Within r²SCAN+rVV10, orthorhombic CsBaAs (#62) is found to have an energy above the hull (EAH) of 0.0 meV per atom, a cohesive energy of the solid of 3.04 eV atom⁻¹ and a mass density of 4.74 g/cc. Within HISS, a (010)-oriented monoclinic AgCu3Au4Sn4 surface (#12) (6.5 Å thick film) (remark: doubtful: the k-mesh, or the interpolation on it, may be too coarse) is found to have a density of electronic states g(E) within roughly 0.2 eV on either side of the Fermi level of 0.238 states/eV per atom. monoclinic Y2Fe2C3 (#12) was studied in r2SCAN meta-GGA, where its mean Bader charge on yttrium atoms equals 1.73 e, its mean Bader charge on iron atoms equals 0.53 e and its mean Bader charge on carbon atoms equals -1.50 e. Al-vacancy-assisted migration of Al-site Si in θ-aluminium oxide (q = -2) was studied in RPA+ on HSE06's orbitals (remark: this method missed its lab check), where its migration energy barrier in the [0 1 0] direction equals 3.46 eV.